First-principles data

| Formula | Symmetry | Functional | Powder d_eff [pm/V] | Largest nonlinear optical coefficient d with fundamental and second harmonic polarised in the same direction [pm/V] | Miller δ [pm/V] |
|---|---|---|---|---|---|
| Ba(ClO3)2 | Fdd2 | r²SCAN | 0.30 | 0.70 | 0.084 |